First-principles data

PET-OMAD-S (machine-learned potential) gives Cs2CuScBr6 (space group P4/mmm, #123) a volume of the conventional unit cell of 305.5 Å³, a number of atoms in the cell of 10 and a volume per atom of 30.55 Å³.
PBEsol predicts that SrMgNi2Si2 (space group P-3m1, #164) has a volume of the conventional unit cell of 103.0 Å³, a number of formula units Z of 1 and a volume per atom of 17.17 Å³.
r2SCAN gives TaV2Al (space group P4/mmm, #123) a volume of the conventional unit cell (Z = 1) of 62.36 Å³.
SevenNet-l3i5 (machine-learned potential) predicts that MgSn4Se5 (space group C2/m, #12) has a volume of the conventional unit cell of 533.4 Å³ and a number of atoms in the cell of 20.
PBEsol predicts that Ru2B3C (space group Fmm2, #42) has a volume of the conventional unit cell (Z = 8) of 415.4 Å³ and a volume per atom of 8.655 Å³.
SevenNet-0 (machine-learned potential) gives InBAl2SbP3 (space group Pmm2) a volume of the conventional unit cell (8 atoms) of 170.3 Å³ and a volume per atom of 21.29 Å³.
LDA gives zincblende InP (space group F-43m, #216) a volume of the conventional unit cell of 197.4 Å³ and a number of atoms in the cell of 8.
rVV10 predicts that TiAu2 (space group I4/mmm) has a volume of the conventional unit cell (6 atoms) of 105.9 Å³ and a volume per atom of 17.65 Å³.
r²SCAN+rVV10 gives MgCdPb2P4 (space group I-4, #82) a volume of the conventional unit cell of 423.0 Å³ and a number of formula units Z of 2.
HSE06 predicts that Al6Ge5 (space group R-3c, #167) has a volume of the conventional unit cell (hexagonal axes, Z = 6) of 1327 Å³.
r2SCAN predicts that VNi (space group P4/mmm, #123) has a volume of the conventional unit cell (Z = 1) of 23.14 Å³.
r²SCAN+rVV10 predicts that PbCuI3 (space group C2/m, #12) has a volume of the conventional unit cell of 730.6 Å³ and a number of atoms in the cell of 20.
HSE06 gives rhombohedral perovskite KNbO3 a volume of the conventional unit cell (hexagonal axes) of 194.5 Å³ and a number of formula units Z of 3.
PET-MAD-S 1.6+D3(BJ) (machine-learned potential) gives ZnCdHg4S2Se4 (space group Cm, #8) a volume of the conventional unit cell of 638.2 Å³, a number of formula units Z of 2 and a volume per atom of 26.59 Å³.
r2SCAN gives NbMnSi (space group P-62m, #189) a volume of the conventional unit cell (Z = 3) of 129.2 Å³.
r2SCAN predicts that KHgF3 (space group R3c, #161) has a volume of the conventional unit cell (hexagonal axes, 30 atoms) of 522.9 Å³.
PBEsol gives CdCo2O3 (space group P3m1) (remark: not the ground state) a volume of the conventional unit cell of 74.32 Å³, a number of atoms in the cell of 6 and a volume per atom of 12.39 Å³.
r2SCAN predicts that Ca2GaSnN3 (space group C2/m, #12) has a volume of the conventional unit cell (28 atoms) of 442.7 Å³.
r2SCAN gives Sn3SeTe2 (space group P3m1, #156) a volume of the conventional unit cell (6 atoms) of 186.3 Å³ and a volume per atom of 31.06 Å³.
PBEsol gives CrNiSe2 (space group P-3m1, #164) a volume of the conventional unit cell (4 atoms) of 62.18 Å³ and a volume per atom of 15.55 Å³.
r²SCAN+U+rVV10 gives CuFeCl4 (space group Cmcm, #63) a volume of the conventional unit cell of 513.4 Å³ and a number of formula units Z of 4.
r2SCAN gives β-Li3TaO4 a volume of the conventional unit cell of 595.2 Å³ and a number of formula units Z of 8.
r2SCAN gives Fe2IrPt2 (space group I4/mmm, #139) a volume of the conventional unit cell (Z = 2) of 139.7 Å³.
PBE predicts that SrFe2As2 (space group I4/mmm, #139) (remark: doubtful) has a volume of the conventional unit cell (10 atoms) of 182.9 Å³.